{"compound": "RuInRa2O6", "space_group": "Fm-3m", "method": "r2SCAN+SOC", "μ_orb of O (spins ∥ c) [Bohr magnetons]": 0.003, "m_orb(O) for M ∥ a [Bohr magnetons]": 0.003}
{"compound": "Ti3Fe2Zn3", "space_group": "P-62m", "method": "r2SCAN+SOC", "m_orb(Fe) for M ∥ a [Bohr magnetons]": 0.042}
{"compound": "NiCo2", "space_group": "I41/amd", "method": "r2SCAN+SOC", "μ_orb of Ni (spins ∥ c) [Bohr magnetons]": 0.033, "m_orb(Ni) for M ∥ a [Bohr magnetons]": 0.037}
{"compound": "NiCu3Se4", "space_group": "P-43m", "method": "r2SCAN+SOC", "μ_orb of Cu (spins ∥ c) [Bohr magnetons]": 0.011, "μ_orb of Ni (spins ∥ c) [Bohr magnetons]": 0.075, "μ_orb of Se (spins ∥ c) [Bohr magnetons]": -0.005, "m_orb(Cu) for M ∥ a [Bohr magnetons]": 0.008, "m_orb(Ni) for M ∥ a [Bohr magnetons]": 0.080}
{"compound": "MnCu2S3", "space_group": "Cmc21", "method": "r2SCAN+SOC", "μ_orb of Cu (spins ∥ c) [Bohr magnetons]": 0.027, "Cu orbital magnetic moment (spin quantization axis along b) [Bohr magnetons]": 0.027}
{"compound": "MnGeO3", "space_group": "Pmma", "method": "r2SCAN+SOC", "m_orb(Mn) for M ∥ a [Bohr magnetons]": -0.003, "μ_orb of Mn (spins ∥ c) [Bohr magnetons]": -0.002}
{"compound": "Hf6VBi2", "space_group": "P-62m", "method": "r2SCAN+SOC", "V orbital magnetic moment (spin quantization axis along b) [Bohr magnetons]": -0.055, "μ_orb of V (spins ∥ c) [Bohr magnetons]": -0.044}
{"compound": "Pt2RhNi", "space_group": "Cmmm", "method": "r2SCAN+SOC", "m_orb(Pt) for M ∥ a [Bohr magnetons]": 0.049}
{"compound": "Rh6CoMn", "space_group": "P4/mmm", "method": "r2SCAN+SOC", "μ_orb of Co (spins ∥ c) [Bohr magnetons]": 0.093, "m_orb(Co) for M ∥ a [Bohr magnetons]": 0.077}
{"compound": "SrCoGa2", "space_group": "Cmcm", "method": "r2SCAN+SOC", "μ_orb of Co (spins ∥ c) [Bohr magnetons]": 0.097, "m_orb(Co) for M ∥ a [Bohr magnetons]": 0.082}
{"compound": "Co3FeMg2", "space_group": "R-3m", "method": "r2SCAN+SOC", "μ_orb of Co (spins ∥ c) [Bohr magnetons]": 0.081, "m_orb(Co) for M ∥ a [Bohr magnetons]": 0.073}
{"compound": "FeNbB3", "space_group": "Cmcm", "method": "r2SCAN+SOC", "μ_orb of Fe (spins ∥ c) [Bohr magnetons]": 0.028}
{"compound": "Ca3Co4P4", "space_group": "I-43m", "method": "r2SCAN+SOC", "m_orb(Co) for M ∥ a [Bohr magnetons]": 0.011}
{"compound": "CuMn4InSe8", "space_group": "F-43m", "method": "r2SCAN+SOC", "m_orb(Cu) for M ∥ a [Bohr magnetons]": 0.011, "m_orb(Mn) for M ∥ a [Bohr magnetons]": 0.015}
{"compound": "PtRhFe6", "space_group": "P4/mmm", "method": "r2SCAN+SOC", "μ_orb of Rh (spins ∥ c) [Bohr magnetons]": 0.050}
{"compound": "MgCoRuSn", "space_group": "F-43m", "method": "r2SCAN+SOC", "μ_orb of Co (spins ∥ [110]) [Bohr magnetons]": 0.045, "μ_orb of Ru (spins ∥ [110]) [Bohr magnetons]": -0.001}